Calculated properties

Crystal  Symmetry  Functional  Result
NiMn2  Pnma  r²SCAN+rVV10  unit-cell volume (12 atoms) 149.0 Å³; volume per atom 12.42 Å³
Ti3GeC2 MAX phase  -  r2SCAN meta-GGA  unit-cell volume (Z = 2) 147.2 Å³
YbSr6Ba2S9  P-31m  r²SCAN+rVV10  unit-cell volume 499.7 Å³; number of formula units Z 1
NbHf2N2  R3m  GGA-PBE  unit-cell volume (hexagonal axes, 15 atoms) 201.2 Å³
GeSi5  Fmm2  MACE-MPA-0 (machine-learned potential)  unit-cell volume 1053 Å³; number of formula units Z 8
RhSi  P2_1/c  GGA-PBEsol  unit-cell volume 105.3 Å³; number of formula units Z 4
PbGe4Se5  C2/m  r2SCAN meta-GGA  unit-cell volume 475.6 Å³; number of formula units Z 2; volume per atom 23.78 Å³
AuLuSSe  R3m  SevenNet-l3i5 (machine-learned potential)  unit-cell volume (hexagonal axes) 316.4 Å³; number of formula units Z 3
CuSrSi  P6_3/mmc  HSE03  unit-cell volume (6 atoms) 137.9 Å³
Cs3TeF  Pm-3m  r²SCAN+D4  unit-cell volume 197.4 Å³; number of formula units Z 1
Lu2Sc2O6H2Se  R-3m  vdW-DF-cx  unit-cell volume (hexagonal axes, 39 atoms) 474.6 Å³
B2 W0.5Mo0.5  -  PET-OMat-S (machine-learned potential)  unit-cell volume (2 atoms) 31.95 Å³; volume per atom 15.98 Å³